hexagonal NiMn₂S₃ in P6₃/mcm, no. 193 was studied in r²SCAN, where its calculated smallest direct gap equals 0.67 eV.

Within r²SCAN+rVV10, NaZnPS4 in I-4 is found to have a crystal density of 2.51 g/cc and a cohesive energy of 3.41 eV/atom.

Within PBE, rhombohedral Eu₂AuAs in R-3m, no. 166 is found to have a formation energy of -1.00 eV/atom.

Within r²SCAN+rVV10, trigonal Ge₂SiH in P-3, no. 147 is found to have a formation energy of 0.03 eV/atom.

orthorhombic Mg₂PCl in Pmc2₁, no. 26 was studied in r²SCAN, where its G-modulus equals 14 GPa and its E-modulus equals 36 GPa.

tetragonal AlPS₄ (aluminum thiophosphate) in P-42c, no. 112 was studied in r²SCAN+rVV10, where its formation energy equals -0.69 eV/atom.

Within LDA, cubic perovskite AlBiO3 in Pm-3m (remark: doubtful) is found to have a hole eff. mass (directional harmonic avg.) of 1.183 m_e.

Within PBE, orthorhombic EuMgGa in Pnma, no. 62 is found to have a calculated energy band gap of 0.00 eV.

Within r²SCAN, half-Heusler ZrPdSn is found to have a crystal density of 8.17 g/cc, a formation energy ΔEcp relative to the most competing phases of -165 meV per atom and a cohesive energy of 5.19 eV/atom. Experimentally, it has a density of 8.32 g/cm³ (AgAsMg type, powder, X-ray density).

Within PET-OMat-S (machine-learned potential), cubic Mg₂Si (magnesium silicide) in Fm-3m, no. 225 (uniaxially strained by -1.2% along [111]) is found to have an E_strain of 1.005 meV per atom and a uniaxial stress σ (positive in tension) of -1.234 GPa.

Within LDA, cubic zinc sulphide(110) (film thickness 7.6 Å) is found to have a calculated energy band gap of 2.32 eV. Experimentally, bulk ZnS (cubic, F-43m) has a band gap of 3.68 eV (298 K).

Within PBE0@PBE, tetragonal AlBP₂ in P-4m2, no. 115 is found to have a calculated energy band gap of 1.94 eV.

Within PBE, SrBeN3 in P4/mbm is found to have a cell volume per atom of 13.4 Å3/atom.

trigonal ScAlAs₂ in P3m1, no. 156 was studied in PBEsol, where its GH equals 12.58 GPa, its Young's modulus E in the Hill approximation equals 35.36 GPa, its c11 equals 85.69 GPa, its c12 equals 46.63 GPa and its c13 equals 51.99 GPa.

SnSi2Ge3 in I-4m2 was studied in LDA (remark: doubtful: the gap is so narrow that the bands may be inverted), where its hole eff. mass (directional harmonic avg.) equals 0.079 m_e.

rutile GeO2 in P42/mnm was studied in LDA, where its calculated Eg^dir equals 1.512 eV. Measurements on it find a band gap of 4.68 eV (rutile).